Calculated properties

Formula & Space group & Theory & Result \\
\hline
C12H10Cl3P & C2/c & r2SCAN+rVV10 & electric field gradient V_zz at P -10.6 ×10²¹ V/m²; EFG asymmetry parameter η at the P site 0.43 \\
AgK2Se4Ta & Fddd & r2SCAN+rVV10 & electric field gradient V_zz at Ta -5.68 ×10²¹ V/m²; EFG asymmetry parameter η at the Ta site 0.05; magnitude of the Ta quadrupole coupling constant 435 MHz; highest NQR transition frequency for Ta 93.3 MHz; electric field gradient V_zz at Se 10.9 ×10²¹ V/m²; EFG asymmetry parameter η at the Se site 0.28 \\
Ca4Sb3 & I-43d & r2SCAN+rVV10 & electric field gradient V_zz at Ca -0.61 ×10²¹ V/m²; EFG asymmetry parameter η at the Ca site 0.00; magnitude of the Ca quadrupole coupling constant 0.606 MHz; highest NQR transition frequency for Ca 0.130 MHz; electric field gradient V_zz at Sb 5.02 ×10²¹ V/m²; EFG asymmetry parameter η at the Sb site 0.00 \\
Cd2CrF8Li & Cmmm & r2SCAN+U & electric field gradient V_zz at Cr -1.09 ×10²¹ V/m²; EFG asymmetry parameter η at the Cr site 0.32; magnitude of the Cr quadrupole coupling constant 3.97 MHz; highest NQR transition frequency for Cr 2.02 MHz \\
MoPtRhTa & Pmmm & DFT (r2SCAN) & electric field gradient V_zz at Rh -2.15 ×10²¹ V/m² \\
AsNSr3 & Pnma & r2SCAN+rVV10 & electric field gradient V_zz at As 3.18 ×10²¹ V/m²; EFG asymmetry parameter η at the As site 0.89; magnitude of the As quadrupole coupling constant 23.9 MHz; highest NQR transition frequency for As 13.4 MHz; electric field gradient V_zz at N 0.45 ×10²¹ V/m²; EFG asymmetry parameter η at the N site 0.78 \\
BNaO4Zn2 & I-42m & DFT (r2SCAN) & electric field gradient V_zz at Na 1.74 ×10²¹ V/m²; EFG asymmetry parameter η at the Na site 0.00; magnitude of the Na quadrupole coupling constant 4.37 MHz; highest NQR transition frequency for Na 2.18 MHz; electric field gradient V_zz at Zn 5.63 ×10²¹ V/m²; EFG asymmetry parameter η at the Zn site 0.00 \\
CoMgMnO4 & P2/m & r2SCAN+U & electric field gradient V_zz at Mg 0.74 ×10²¹ V/m²; EFG asymmetry parameter η at the Mg site 0.98; magnitude of the Mg quadrupole coupling constant 3.57 MHz; highest NQR transition frequency for Mg 0.948 MHz; electric field gradient V_zz at Co 10.3 ×10²¹ V/m²; EFG asymmetry parameter η at the Co site 0.53 \\
Sc3YZr2 & Cmcm & DFT (r2SCAN) & electric field gradient V_zz at Y -7.96 ×10²¹ V/m²; EFG asymmetry parameter η at the Y site 0.78 \\
Ba8PdPt4 & Cm & DFT (r2SCAN) & electric field gradient V_zz at Pd 4.26 ×10²¹ V/m²; EFG asymmetry parameter η at the Pd site 0.10; magnitude of the Pd quadrupole coupling constant 68.0 MHz; highest NQR transition frequency for Pd 20.4 MHz \\
Bi2Ca2Zn & P2_1/c & r2SCAN+rVV10 & electric field gradient V_zz at Zn 5.41 ×10²¹ V/m²; EFG asymmetry parameter η at the Zn site 0.43; magnitude of the Zn quadrupole coupling constant 16.0 MHz; highest NQR transition frequency for Zn 4.63 MHz \\
AuPdSi2Y & I-4m2 & DFT (r2SCAN) & electric field gradient V_zz at Y 0.51 ×10²¹ V/m²; EFG asymmetry parameter η at the Y site 0.00; EFG asymmetry parameter η at the Pd site 0.00 \\
KAl(SO4)2 & C2/m & DFT (r2SCAN) & electric field gradient V_zz at K -1.49 ×10²¹ V/m²; EFG asymmetry parameter η at the K site 0.21; magnitude of the K quadrupole coupling constant 2.17 MHz; highest NQR transition frequency for K 1.09 MHz; electric field gradient V_zz at Al 0.48 ×10²¹ V/m²; EFG asymmetry parameter η at the Al site 0.60 \\
Mg3NP & Pm-3m & DFT (r2SCAN) & electric field gradient V_zz at Mg -4.98 ×10²¹ V/m²; EFG asymmetry parameter η at the Mg site 0.00; magnitude of the Mg quadrupole coupling constant 24.0 MHz; highest NQR transition frequency for Mg 7.20 MHz; electric field gradient V_zz at P 0.00 ×10²¹ V/m²; electric field gradient V_zz at N 0.00 ×10²¹ V/m² \\
Al4O7Sn & Pmn2_1 & DFT (r2SCAN) & electric field gradient V_zz at Sn -19.3 ×10²¹ V/m²; EFG asymmetry parameter η at the Sn site 0.01 \\
Al3GaSc2 & Pmm2 & DFT (r2SCAN) & electric field gradient V_zz at Ga 6.22 ×10²¹ V/m²; EFG asymmetry parameter η at the Ga site 0.02; magnitude of the Ga quadrupole coupling constant 25.7 MHz; highest NQR transition frequency for Ga 12.9 MHz \\
Ta2NbRh3 & Pmma & DFT (r2SCAN) & electric field gradient V_zz at Ta -2.89 ×10²¹ V/m²; EFG asymmetry parameter η at the Ta site 0.84; magnitude of the Ta quadrupole coupling constant 221 MHz; highest NQR transition frequency for Ta 43.8 MHz; electric field gradient V_zz at Nb 2.13 ×10²¹ V/m²; EFG asymmetry parameter η at the Nb site 0.43 \\
Ca2MgPt2Ge3 & Cm & DFT (r2SCAN) & electric field gradient V_zz at Mg 1.71 ×10²¹ V/m²; EFG asymmetry parameter η at the Mg site 0.52; magnitude of the Mg quadrupole coupling constant 8.24 MHz; highest NQR transition frequency for Mg 2.36 MHz \\
Na2Mn(SO4)2·4H2O & P21/c & r2SCAN+U & electric field gradient V_zz at Na -0.67 ×10²¹ V/m²; EFG asymmetry parameter η at the Na site 0.39; magnitude of the Na quadrupole coupling constant 1.70 MHz; highest NQR transition frequency for Na 0.869 MHz; electric field gradient V_zz at Mn -1.72 ×10²¹ V/m²; EFG asymmetry parameter η at the Mn site 0.51 \\
HfMnO6Ta & P4_2nm & r2SCAN+U & electric field gradient V_zz at Mn -9.63 ×10²¹ V/m²; EFG asymmetry parameter η at the Mn site 0.25; magnitude of the Mn quadrupole coupling constant 76.8 MHz; highest NQR transition frequency for Mn 22.8 MHz; electric field gradient V_zz at Hf -18.9 ×10²¹ V/m²; EFG asymmetry parameter η at the Hf site 0.13 \\
CsO4SbTl2 & Pmn2_1 & r2SCAN+rVV10 & electric field gradient V_zz at Cs -7.71 ×10²¹ V/m²; EFG asymmetry parameter η at the Cs site 0.62; magnitude of the Cs quadrupole coupling constant 0.640 MHz; highest NQR transition frequency for Cs 0.131 MHz; electric field gradient V_zz at Tl -9.26 ×10²¹ V/m²; EFG asymmetry parameter η at the Tl site 0.32 \\
AgSe3SnY & Cmcm & DFT (r2SCAN) & electric field gradient V_zz at Ag 5.17 ×10²¹ V/m²; EFG asymmetry parameter η at the Ag site 0.77; electric field gradient V_zz at Y 4.10 ×10²¹ V/m²; EFG asymmetry parameter η at the Y site 0.07; electric field gradient V_zz at Sn 6.67 ×10²¹ V/m²; EFG asymmetry parameter η at the Sn site 0.36 \\
C6H8MnN8O4 & Pnnm & r2SCAN+rVV10 & electric field gradient V_zz at Mn 5.05 ×10²¹ V/m²; EFG asymmetry parameter η at the Mn site 0.08; magnitude of the Mn quadrupole coupling constant 40.3 MHz; highest NQR transition frequency for Mn 12.1 MHz; electric field gradient V_zz at O -12.0 ×10²¹ V/m²; EFG asymmetry parameter η at the O site 0.51 \\
MnNdOSb & P4/nmm & DFT (r2SCAN) & electric field gradient V_zz at Mn 1.26 ×10²¹ V/m²; EFG asymmetry parameter η at the Mn site 0.00; magnitude of the Mn quadrupole coupling constant 10.0 MHz; highest NQR transition frequency for Mn 3.01 MHz; electric field gradient V_zz at Sb -3.57 ×10²¹ V/m²; EFG asymmetry parameter η at the Sb site 0.00 \\